First-principles data

When NaO (Immm) is calculated with r2SCAN meta-GGA, the unit cell volume is 103.2 Å³ and the number of atoms in the cell is 8.
When CsCo2As2 (I4/mmm) is calculated with r2SCAN+rVV10, the unit cell volume is 210.0 Å³, the number of atoms in the cell is 10 and the volume per atom is 21.00 Å³.